Simulation summary

CuNb₄ (space group Fmmm), lattice fixed to that of Nb₄Au by PET-OMAD-S (machine-learned potential) → lowest optical phonon at the zone centre (negative if imaginary) 56.80 cm⁻¹
PbGeSi₈ (space group R3m) by PET-MAD-S 1.6 (machine-learned potential) (remark: metallic, and in good metals electrons carry most of the heat; the lattice part leaves out scattering by electrons, so may be too high) → lowest optical phonon at the zone centre (negative if imaginary) 42.70 cm⁻¹, mean lattice thermal conductivity at 300 K 28.80 W/(m K), lattice thermal conductivity across the c axis at 300 K 39.47 W/(m K), lattice thermal conductivity along the c axis at 300 K 7.484 W/(m K), mean lattice thermal conductivity at 300 K with a single isotope of each element 31.24 W/(m K)
1T-PtTe₂, [112̄0] axis strained uniaxially by +0.5% by r2SCAN → lowest optical phonon at the zone centre (negative if imaginary) 108.8 cm⁻¹
MnCu8 (space group I4/mmm) by r2SCAN (remark: not the ground state) → lowest optical phonon at the zone centre (negative if imaginary) 135.2 cm⁻¹
RhAgS₂ (space group R3̄m) by PBEsol → lowest optical phonon at the zone centre (negative if imaginary) 68.34 cm⁻¹
Ge₂ZrF₈ (space group C2/m) by rVV10 → lowest optical phonon at the zone centre (negative if imaginary) 63.27 cm⁻¹
YCuS2 (space group P3m1) by r2SCAN → lowest optical phonon at the zone centre (negative if imaginary) 84.44 cm⁻¹
AlNb₂ (space group I4/mmm), lattice fixed to that of Nb₂In by PBEsol → lowest optical phonon at the zone centre (negative if imaginary) 161.9 cm⁻¹
Ir2ZnSi (space group P4/mmm) by PBEsol → lowest optical phonon at the zone centre (negative if imaginary) 62.93 cm⁻¹
beta-Lu₂Si₂O₇, under biaxial strain of +1.5% in the (100) plane by r2SCAN → lowest optical phonon at the zone centre (negative if imaginary) 91.82 cm⁻¹, mean electronic relative permittivity 3.089, long-wavelength refractive index (mean over directions) 1.758; vs experiment: Lu2Si2O7 (C2/m): refractive index 1.74 (Ce-doped)
InGaBaS₄ (space group P4/nbm) by r2SCAN → lowest optical phonon at the zone centre (negative if imaginary) 40.39 cm⁻¹, mean electronic relative permittivity 4.775, long-wavelength refractive index (mean over directions) 2.185, birefringence (extraordinary less ordinary index) 0.230
antiperovskite Ca₃NBi (space group Pm3̄m), pressurized to 0.5 GPa by PBEsol → lowest optical phonon at the zone centre (negative if imaginary) 98.51 cm⁻¹, mean lattice thermal conductivity at 300 K 5.076 W/(m K), mean lattice thermal conductivity at 300 K with a single isotope of each element 5.141 W/(m K)
NbFeF₆ (space group Fm3̄m), under biaxial strain of +1% in the (001) plane by r2SCAN (remark: doubtful: the run may have ended in a false, metastable or unconverged electronic or spin state) → lowest optical phonon at the zone centre (negative if imaginary) -973.2 cm⁻¹
YV2Ga2 (space group I4/mmm), at 5 GPa by PBEsol → lowest optical phonon at the zone centre (negative if imaginary) 149.7 cm⁻¹
BaNa₄Sb₂ (space group R3̄m) by PBEsol → lowest optical phonon at the zone centre (negative if imaginary) 58.61 cm⁻¹
V₂C (space group P3̄1m) by PBEsol → lowest optical phonon at the zone centre (negative if imaginary) 188.3 cm⁻¹